Computed values

compound & space group & functional & plasma frequency [eV] & rms Fermi velocity [×10⁵ m/s] & resistivity times mean free path [×10⁻¹⁶ Ω m²] & lowest plasma frequency [eV] & highest plasma frequency [eV] & resistivity times mean free path along best axis [×10⁻¹⁶ Ω m²] \\
\hline
Mg8Ir2Bi3 intermetallic & No. 65 & r2SCAN & 3.34 & 5.42 & 26.0 & 2.22 & 3.91 & 21.3 \\